At the HSE06 level, MgZn2As2 (P-3m1, no. 164) shows a computed bandgap of 0.7 eV. At the HSE06 level, Tl2CuAsO4 (P2_1/c, no. 14) shows a computed bandgap of 2.5 eV. According to r2SCAN, MgAg6Au5 (C2/m, no. 12) has a computed bandgap of 0.0 eV. At the PBEsol level, Cs2CeI6(1 1 1) (Fm-3m, no. 225) (film thickness 13.6 Å) shows a computed bandgap of 0.9 eV.